Simulation summary

Crystal, Symmetry, Method, Electronic density of states at the Fermi level N(E_F) [per eV per atom]
ZrRhAs, Pnma, r²SCAN, 0.073
Zr₂Cu₂Al, Cmmm, r²SCAN, 0.71
Sc₆Ir₂O, P2₁/c, r²SCAN, 0.72
Tb₄Fe₃B₆, C2/m, r²SCAN, 0.28
Ca₂AgZn, P2₁/m, r²SCAN, 0.65
Ba₈In₂Sn, C2/m, r²SCAN, 0.36
VCrMnAl, F-43m, r²SCAN, 0.10
CaRu₂Ga₂C, P4/mmm, r²SCAN, 0.22
Li₄CoH₆, P4/mnc, r²SCAN, 0.068
Sc₄RuZnGa₂, R3̄m, r²SCAN, 0.44
ScCoZn, Pnma, r²SCAN, 0.53
BaPt₃Ge₂, C2/m, r²SCAN, 0.40